compound & functional & vibrational free energy (50 K) [meV/atom] & vibrational free energy (100 K) [meV/atom] & vibrational free energy (200 K) [meV/atom] & vibrational free energy (298 K) [meV/atom] & vibrational free energy (600 K) [meV/atom] & vibrational free energy (1000 K) [meV/atom] \\
\hline
orthorhombic thallous iodide & r²SCAN+rVV10 & 5 & -10 & -56 & -115 & -340 & -699 \\